DFT results

Within HSE06, tetragonal VFeGa (I4mm) is found to have a conventional cell volume of 72.79 Å³ and a number of atoms in the cell of 6.

Within PBEsol, tetragonal strontium bromide (P4₂/mnm) is found to have a conventional cell volume (6 atoms) of 229.0 Å³.

Within r²SCAN, Mg2Rh3Al (P-3m1) is found to have a conventional cell volume of 84.36 Å³, a number of formula units Z of 1 and a volume per atom of 14.06 Å³.

tetragonal Cr₂FeGaN (P4/mmm) was studied in r²SCAN, where its conventional cell volume (5 atoms) equals 59.26 Å³.

Within r2SCAN+rVV10, orthorhombic cesium tin trichloride (Pnma) is found to have a conventional cell volume (Z = 4) of 666.6 Å³ and a volume per atom of 33.33 Å³.

orthorhombic PtAgCuZn (Pmm2) was studied in PET-MAD-S 1.6 (machine-learned potential), where its conventional cell volume equals 57.98 Å³ and its number of formula units Z equals 1.

Within r²SCAN, ErPdAsP (P4/nmm) is found to have a conventional cell volume (8 atoms) of 147.4 Å³ and a volume per atom of 18.42 Å³.

rhombohedral Sr₈AuN₄ (R3̄m) was studied in r²SCAN, where its conventional cell volume (hexagonal axes, 39 atoms) equals 1116 Å³.

monoclinic Ni₄GeSi₃ (Pm) was studied in PBEsol, where its conventional cell volume equals 97.20 Å³ and its number of formula units Z equals 1.

Within PBEsol, AlBP2 (P3m1) is found to have a conventional cell volume (4 atoms) of 63.03 Å³.

CaYSc2SiAs (P4/nmm) was studied in r²SCAN, where its conventional cell volume (12 atoms) equals 280.0 Å³.

Within r²SCAN, δ-AuSn (P63/mmc) is found to have a conventional cell volume (Z = 2) of 92.16 Å³ and a volume per atom of 23.04 Å³.